DFT results

formula; symmetry; theory; remark; result
Y3CoSi3I; R3m; r²SCAN; -; magnetic moment 0.00 μB/formula unit
rhombohedral Sc7HfO4N4; R-3m; r²SCAN; -; total spin moment per formula unit 0.00 μB
TiNiSb; F-43m; r²SCAN+rVV10; -; total spin moment per formula unit 0.00 μB
tetragonal PbFePa2O8; I-4; r²SCAN; -; magnetic moment per formula unit 4.74 μB
monoclinic Hg3ZrSe2Cl6; P2_1/c; r²SCAN+rVV10; -; magnetic moment 0.00 μB/formula unit
orthorhombic Cs2Au2SeS; Amm2; r²SCAN; -; net moment 0.00 μB/formula unit
tetragonal Fe2PtGa3; P4/mmm; GGA-PBEsol; -; magnetic moment 0.10 μB per formula unit
monoclinic Nb8C; C2/m; r²SCAN; -; net moment per formula unit 0.00 μB
tetragonal TlCu2SiSe4; I-42m; r²SCAN+rVV10; -; net moment 0.00 μB per formula unit
Mn2Co4Au2N; I4/mmm; optB88-vdW; another spin order may be lower; total magnetic moment 10.35 μB/formula unit
orthorhombic Sr2Mn2O5; Cmcm; r²SCAN+U; -; net moment 0.00 μB per formula unit
tetragonal RaSrTi2O6; P4/mmm; HSE; -; magnetic moment 0.00 μB per formula unit
triclinic Hg4SO4; P1; r²SCAN; -; magnetic moment per formula unit 0.00 μB
tetragonal BaPd2Si2; I4/mmm; r²SCAN; -; net moment 0.00 μB per formula unit
FeCo5; P4/mmm; r²SCAN; -; total spin moment 11.88 μB/formula unit
orthorhombic Y2Fe3Si4; Cmcm; r²SCAN; the magnetic order is undecided; total spin moment 0.00 μB per formula unit
AgNiCo3O8; C2/m; r²SCAN+U; -; net magnetic moment per formula unit 0.00 μB
hexagonal YNi3Pt2; P6/mmm; r²SCAN; -; net moment per formula unit 1.9 μB
SrIr2Ga2; I4/mmm; r²SCAN; -; magnetic moment 0.00 μB/formula unit
orthorhombic Ti2NbCo3; Imma; r²SCAN; -; magnetic moment 3.79 μB per formula unit
monoclinic PtSi2P2; P2_1; r²SCAN+rVV10; -; magnetic moment 0.00 μB per formula unit
tetragonal Mo2Co3Pt2Ni; I-4m2; r²SCAN; another spin order may be lower; net moment 4.30 μB per formula unit
tetragonal Ni5Co2Sn; I4/mmm; PBEsol+SOC; another spin order may be lower; total spin moment 4.98 μB/formula unit
1H-CaAlSi; P-6m2; r²SCAN+rVV10; -; magnetic moment 0.00 μB/formula unit
orthorhombic MgCoFeO4; Imma; HSE; -; magnetic moment per formula unit 1.00 μB
tetragonal HfSe; P4/nmm; r²SCAN; -; net moment 0.00 μB per formula unit
1T-titanium disulfide; -; r²SCAN+rVV10; -; total magnetic moment per formula unit 0.00 μB
rhombohedral LaGdBr6; R3; r²SCAN+rVV10; the magnetic order is undecided; net magnetic moment 7.00 μB per formula unit
tetragonal Cu3CoCrSe4; P-42m; r²SCAN; -; net magnetic moment 0.00 μB/formula unit
rhombohedral Mn5Si; R32; GGA-PBEsol; another spin order may be lower; magnetic moment 0.73 μB/formula unit
orthorhombic Ti6Ge5; Ibam; DFT-LDA; -; magnetic moment 0.00 μB per formula unit
tetragonal KNa2VO4; I-42m; r²SCAN; -; total magnetic moment per formula unit 0.00 μB